* VSi2C3 (space group P3m1): PBEsol average DOS within approximately ±0.2 eV of the Fermi level 0.466 states/eV per atom, spin polarization near E_F -3.25 %, G_Hill 115.4 GPa, Young's modulus (Voigt–Reuss–Hill average) 292.8 GPa, C11 429.7 GPa, C12 125.4 GPa